DFT results

## Pr3BiTe3 in R3c
PBE results
mass density: 7.49 g/cm^3
energy relative to competing phases: 2 meV atom⁻¹

## Cs2Sm4O7 in R32
r2SCAN results
mass density: 4.56 g/cm^3
energy relative to competing phases: 267 meV atom⁻¹

## CoO$_{2}$ (cobalt dioxide) in Pnnm
r2SCAN+U results
mass density: 6.03 g/cm^3
energy relative to competing phases: 128 meV atom⁻¹
density of states at the Fermi energy: 0.02 per eV per atom

## Na4HgAs2 in R-3m
r2SCAN+rVV10 results
mass density: 3.80 g/cm^3
energy relative to competing phases: -24 meV atom⁻¹
cohesion energy: 2.12 eV/atom

## Cu1 Ga1 Mg1 Ru1 in F$\bar{4}$3m
r2SCAN results
mass density: 7.80 g/cm^3
cohesion energy: 3.84 eV/atom
density of states at the Fermi energy: 0.41 per eV per atom

## Ba2GaSbO6 in Fm-3m
r2SCAN results
mass density: 7.13 g/cm^3
energy relative to competing phases: -7 meV atom⁻¹
cohesion energy: 5.07 eV/atom

## cubic barium chloride in Fm$\bar{3}$m
r2SCAN+rVV10 results
mass density: 3.57 g/cm^3
cohesion energy: 4.63 eV/atom
experiment: BaCl2 (Pnma): cohesive energy = 304.6 kcal/mol; BaCl2 (α, Pnma): density = 3.86 g/cm³

## Ba2AgAuBi2 in P-6m2
r2SCAN results
mass density: 8.30 g/cm^3
energy relative to competing phases: 1 meV atom⁻¹
cohesion energy: 3.35 eV/atom
density of states at the Fermi energy: 0.033 per eV per atom

## durangite (NaAl(AsO$_{4}$)F)
r2SCAN results
mass density: 3.91 g/cm^3
energy relative to competing phases: -43 meV atom⁻¹
cohesion energy: 4.92 eV/atom
experiment: density = 3.9 g/cm³ (durangite, single crystal, approximate, from specific gravity)

## Ba2 Mo1 Nd1 O6 in P$\bar{1}$
r2SCAN+U results
mass density: 6.47 g/cm^3
energy relative to competing phases: 4 meV atom⁻¹

## Fe1 La1 O6 Sr1 Tc1 in Pc
r2SCAN results
mass density: 6.43 g/cm^3
cohesion energy: 5.97 eV/atom

## Ba3 I2 O5 Tb2 in I4/mmm
r2SCAN+rVV10 results
mass density: 6.42 g/cm^3
energy relative to competing phases: 39 meV atom⁻¹

## BaCd(CO3)2 in P63/m
r2SCAN results
mass density: 4.41 g/cm^3
cohesion energy: 5.49 eV/atom

## Hg3 Sb2 in P$\bar{3}$m1
PBEsol results
mass density: 10.57 g/cm^3
⟨d$_{NN}$⟩: 2.952 angstrom
unit-cell edge length a: 4.458 angstrom
lattice parameter c: 7.717 angstrom
average distance from the Hg site to its first coordination shell: 3.024 angstrom

## orthorhombic calcium ferrate(IV)
PBE results
mass density: 4.48 g/cm^3
energy relative to competing phases: 4 meV atom⁻¹
cohesion energy: 5.24 eV/atom
density of states at the Fermi energy: 0.27 per eV per atom

## SrPtI6 in C2/c
r2SCAN+rVV10 results
mass density: 5.84 g/cm^3
cohesion energy: 2.92 eV/atom